First-principles data

formula & space group & functional & result \\
\hline
TaNb₂W₅ & I4/mmm, no. 139 & r²SCAN & elastic constant (C11) 396 GPa; elastic constant (C12) 223 GPa; elastic constant (C13) 180 GPa; elastic constant (C33) 441 GPa; elastic constant (C44) 88.8 GPa; elastic constant (C66) 130 GPa \\
Sr6Bi3O2 & I4/mmm & r²SCAN+rVV10 & elastic constant (C11) 57.8 GPa; elastic constant (C12) 43.4 GPa; elastic constant (C13) 24.8 GPa; elastic constant (C33) 73.9 GPa; elastic constant (C44) 17.9 GPa; elastic constant (C66) 37.1 GPa \\
Sc₆C₂OS₃ & C2/m, no. 12 & r²SCAN & elastic constant (C46) 10.0 GPa \\
Hf₃Fe₂Ir & P4/mmm, no. 123 & r²SCAN & elastic constant (C11) 272 GPa; elastic constant (C12) 128 GPa; elastic constant (C13) 121 GPa; elastic constant (C33) 290 GPa; elastic constant (C44) 71.5 GPa; elastic constant (C66) 78.3 GPa \\
PdC10N2H10I2 & C2/m & r²SCAN+rVV10 & elastic constant (C44) 3.6 GPa; elastic constant (C55) 5.0 GPa; elastic constant (C66) 6.7 GPa; elastic constant (C15) 3.8 GPa; elastic constant (C25) -8.3 GPa; elastic constant (C35) 1.7 GPa \\
PdZn₁₅ & P-6m2, no. 187 & r²SCAN & elastic constant (C11) 156 GPa; elastic constant (C12) 71.2 GPa; elastic constant (C13) 82.2 GPa; elastic constant (C33) 163 GPa; elastic constant (C44) 63.7 GPa \\
Ba₂ZnF₆ & P2₁/c, no. 14 & r²SCAN & elastic constant (C46) 2.8 GPa \\
C₅H₁₂CdCl₃N & Cc, no. 9 & r²SCAN+rVV10 & elastic constant (C44) 8.8 GPa; elastic constant (C55) 9.7 GPa; elastic constant (C66) 11.0 GPa; elastic constant (C15) -0.6 GPa; elastic constant (C25) -0.5 GPa; elastic constant (C35) -4.5 GPa \\
ScPSe4 & C2/m & r²SCAN+rVV10 & elastic constant (C44) 3.9 GPa; elastic constant (C55) 15.0 GPa; elastic constant (C66) 27.0 GPa; elastic constant (C15) 2.5 GPa; elastic constant (C25) 5.1 GPa; elastic constant (C35) -2.1 GPa \\
NiCo2Mn3(PO4)6 & P1 & r²SCAN+U & elastic constant (C45) -1.4 GPa; elastic constant (C46) -2.2 GPa; elastic constant (C56) 0.0 GPa \\
LaSn2 & Cmmm & r²SCAN & elastic constant (C44) 31.4 GPa; elastic constant (C55) 47.6 GPa; elastic constant (C66) 32.1 GPa \\
V₂Ir₃Pt₃ & Pm, no. 6 & r²SCAN & elastic constant (C44) 112 GPa; elastic constant (C55) 153 GPa; elastic constant (C66) 105 GPa; elastic constant (C15) 2.9 GPa; elastic constant (C25) -0.8 GPa; elastic constant (C35) 2.1 GPa \\
MgTiPt2 & P4/mmm & r²SCAN & elastic constant (C11) 296 GPa; elastic constant (C12) 75.2 GPa; elastic constant (C13) 117 GPa; elastic constant (C33) 244 GPa; elastic constant (C44) 99.2 GPa; elastic constant (C66) 61.3 GPa \\
La₂SnBi & Cmcm, no. 63 & r²SCAN+rVV10 & elastic constant (C11) 94.1 GPa; elastic constant (C12) 25.1 GPa; elastic constant (C13) 61.8 GPa; elastic constant (C22) 113 GPa; elastic constant (C23) 15.9 GPa; elastic constant (C33) 89.0 GPa \\
AlPS4 & I222 & r²SCAN+rVV10 & elastic constant (C11) 131 GPa; elastic constant (C12) 0.2 GPa; elastic constant (C13) 8.2 GPa; elastic constant (C22) 13.8 GPa; elastic constant (C23) 11.0 GPa; elastic constant (C33) 15.1 GPa \\
RbNp(SO4)2 & P21/c & r²SCAN & elastic constant (C46) 9.1 GPa \\
CaN & C2/m & r²SCAN & elastic constant (C44) 42.4 GPa; elastic constant (C55) 38.2 GPa; elastic constant (C66) 24.9 GPa; elastic constant (C15) 14.0 GPa; elastic constant (C25) -1.1 GPa; elastic constant (C35) 27.8 GPa \\
Ti₃VNi₂ & Pmma, no. 51 & r²SCAN & elastic constant (C11) 210 GPa; elastic constant (C12) 117 GPa; elastic constant (C13) 114 GPa; elastic constant (C22) 219 GPa; elastic constant (C23) 104 GPa; elastic constant (C33) 216 GPa \\
SnSb₃Te₆ & Cm, no. 8 & r²SCAN+rVV10 & elastic constant (C46) 4.1 GPa \\
Ni₅Ge & C2/m, no. 12 & r²SCAN & elastic constant (C46) -3.9 GPa \\
Sr₂BiAuO₆ & C2/m, no. 12 & r²SCAN & elastic constant (C44) 66.7 GPa; elastic constant (C55) 17.5 GPa; elastic constant (C66) 18.7 GPa; elastic constant (C15) -1.1 GPa; elastic constant (C25) 6.1 GPa; elastic constant (C35) 28.7 GPa \\
Mg₃Ag₄Al₄ & Immm, no. 71 & r²SCAN & elastic constant (C11) 106 GPa; elastic constant (C12) 57.5 GPa; elastic constant (C13) 52.2 GPa; elastic constant (C22) 126 GPa; elastic constant (C23) 52.1 GPa; elastic constant (C33) 121 GPa \\
NiCoTe₆ & R-3, no. 148 & r²SCAN & elastic constant (C15) 1.2 GPa \\
Hf₂Pd₂AlBi & I-42d, no. 122 & r²SCAN & elastic constant (C11) 189 GPa; elastic constant (C12) 96.5 GPa; elastic constant (C13) 93.0 GPa; elastic constant (C33) 187 GPa; elastic constant (C44) 67.3 GPa; elastic constant (C66) 66.1 GPa \\